DFT results

According to DFT-HSE06, chalcopyrite GaCuTe2 (space group I-42d) (+1.5% uniaxial strain along [110]) has a softest optical mode frequency at q = 0 (negative if unstable) of 57.71 cm⁻¹. According to DFT-r2SCAN, MgZn2Ga3 (space group Cmmm) has an average volume per atom of 17 Å³/atom. At the DFT-r2SCAN level, BiCa2O4 (space group Fd-3m) shows a mean Ca Bader volume of 11.5 Å^3, a mean Bi Bader volume of 20.2 Å^3 and a mean O Bader volume of 16.4 Å^3. At the r2SCAN with spin–orbit coupling level, V2CoRh (space group P4/mmm) shows a m_orb(Co) for M ∥ c of 0.050 Bohr magnetons, a m_orb(Rh) for M ∥ c of 0.005 Bohr magnetons and a μ_orb of Co (spins ∥ a) of 0.043 Bohr magnetons. At the DFT-r2SCAN level, Zn2TiO4 (space group Fd-3m) shows an average Bader charge of Zn of 1.39 e, an average Bader charge of Ti of 2.24 e and an average Bader charge of O of -1.25 e. At the DFT-r2SCAN level, In5Ca4 (space group P63/mmc) shows a modulus of rigidity (G) of 14.6 GPa, an elastic modulus of 38.6 GPa, a Poisson coefficient of 0.32, a D_calc of 4.52 g/cc, a bulk modulus under hydrostatic loading of 35.4 GPa and an A^U of 1.4. At the r2SCAN with HSE06 band edges level, Si at the Sb position in double perovskite YBa2SbO6 (space group Fm-3m) (remark: further charges may be stable) shows a PL band width W(300 K) for electron capture by the 0 state of 0.70 eV. According to r2SCAN+rVV10, non-crystalline Ti0.4La0.34Al0.26O1.7 (remark: a learned potential made the glass; this method failed its lab check; its conductivities tend to be low) has an Allen–Feldman thermal conductivity κAF at T = 100 K of 0.427 W/m-K, an Allen–Feldman thermal conductivity κAF at T = 150 K of 0.604 W/m-K, an Allen–Feldman thermal conductivity κAF at T = 200 K of 0.735 W/m-K, an Allen–Feldman thermal conductivity κAF at T = 250 K of 0.830 W/m-K, an Allen–Feldman thermal conductivity κAF at T = 400 K of 0.984 W/m-K and an Allen–Feldman thermal conductivity κAF at T = 500 K of 1.03 W/m-K. According to DFT-r2SCAN, Na2AgF4 (space group P21/c) has a Na-projected ⟨ωph⟩ of 203 cm⁻¹, an Ag-projected ⟨ωph⟩ of 146 cm⁻¹ and a F-projected ⟨ωph⟩ of 255 cm⁻¹. At the DFT-r2SCAN level, Sn2NpLi3Se6 (space group C2/m) shows a largest spin magnetic moment in an atom-centered sphere of 3.09 Bohr magnetons. At the r2SCAN with spin–orbit coupling level, electrons in Ag8SF6 (space group R-3) (remark: The undoped crystal's own electrons and holes change the coefficient by 10 μV/K or more up to 10¹⁹ per cm³ at 600 K and up to 10¹⁹ at 900 K, and the second set's often at heavier doping and lower temperature too. Those values hang on the gap, and on giving electrons and holes the same relaxation time. r2SCAN usually makes a gap too narrow. HSE06 gives these bands a gap of 1.08 eV) shows an absolute Seebeck coefficient S(T = 600 K) at doping level N = 1e+18 cm⁻³ of -189 μV/K, an absolute Seebeck coefficient S(T = 600 K) at doping level N = 1e+19 cm⁻³ of -226 μV/K and an absolute Seebeck coefficient S(T = 600 K) at doping level N = 1e+20 cm⁻³ of -108 μV/K. According to PBEsol+DMFT at 600 K with a fixed double counting, GaCo8Mn4Si3 (space group R-3m) has a relative DMFT spectral weight of the magnetic ions at the poorer gap edge (taken as 0 for no gap or a gap set by a wide band) of 0.00 % and a DMFT average long-lived local moment per Mn atom of 3.31 Bohr magnetons. According to r2SCAN+rVV10 with HSE06 band edges, a trigonal ZrTe2 (0001) contact to orthorhombic TlF3 (101) (remark: this method failed a lab check: a barrier's change between two metals on one substrate) has an n-type Schottky barrier of -0.24 eV and a p-type Schottky barrier of 3.48 eV. At the DFT-r2SCAN level, Cu2RhSr2 (space group Immm) shows a shortest Cu–Cu distance of 2.45 angstrom, a NN Rh–Cu separation of 2.61 angstrom and a NN Sr–Rh separation of 3.09 angstrom. At the r2SCAN+rVV10 level, EuLiSb (space group Pnma) shows a NN Li–Sb separation of 2.80 angstrom and a NN Li–Eu separation of 3.23 angstrom. At the PET-OMat-S (machine-learned potential) level, AuFe2CrN (space group P4/mmm) (remark: without LO-TO splitting) shows a maximum zone-center phonon frequency (no LO-TO splitting) of 564 cm⁻¹. At the DFT-r2SCAN level, Na2MnN4H8 (space group P21/c) shows an energy above the hull (EAH) of 8 meV/atom, an atomization energy per atom of 3.28 eV per atom and a D_calc of 1.96 g/cc. Measurements on Na2MnN4H8 (P21/c) find a density of 1.89 g/cm³ (single crystal, X-ray density, X-ray diffraction). According to r2SCAN with spin–orbit coupling, CB electrons in BiAlNi2Zr2 (space group I-42d) (remark: The undoped crystal's own electrons and holes change the coefficient by 10 μV/K or more up to 10¹⁸ per cm³ at 600 K and up to 10¹⁹ at 900 K, and the second set's often at heavier doping and lower temperature too. Those values hang on the gap, and on giving electrons and holes the same relaxation time. HSE06 gives these bands a gap of 0.68 eV) has an absolute Seebeck coefficient S(T = 600 K) at doping level N = 1e+18 cm⁻³ of -558 μV/K, an absolute Seebeck coefficient S(T = 600 K) at doping level N = 1e+19 cm⁻³ of -454 μV/K, an absolute Seebeck coefficient S(T = 600 K) at doping level N = 1e+20 cm⁻³ of -263 μV/K and an absolute Seebeck coefficient S(T = 600 K) at doping level N = 1e+21 cm⁻³ of -99 μV/K. At the r2SCAN with hybrid band edges level, a-Ta2Zr2O9/GaN (remark: a learned potential made the glass) shows a valence band lineup (GaN measured from Ta2Zr2O9) of 1.02 eV. According to MACE-MPA-0+D3(BJ) (machine-learned potential), ordered Mg0.25Cd0.75Te (space group P-43m) has a formation energy per atom of -0.5 eV per atom. At the DFT-r2SCAN level, Sc5IrBi2 (space group Pnma) shows a NN Sc–Ir separation of 2.59 angstrom and a NN Sc–Bi separation of 3.00 angstrom. According to HSE06 with spin–orbit coupling, Ba2MgAs2 (space group Cmc21) has a S (undoped, 900 K) of -325 μV/K. At the DFT-HSE06 level, AmKSe2 (space group R-3m) shows a calculated bandgap energy of 1.0 eV. At the r2SCAN with spin–orbit coupling level, electrons in CaAl2O(BO3)2 (space group R-3c) shows an absolute Seebeck coefficient S(T = 900 K) at doping level N = 1e+18 cm⁻³ of -555 μV/K, an absolute Seebeck coefficient S(T = 900 K) at doping level N = 1e+19 cm⁻³ of -358 μV/K and an absolute Seebeck coefficient S(T = 900 K) at doping level N = 1e+20 cm⁻³ of -172 μV/K.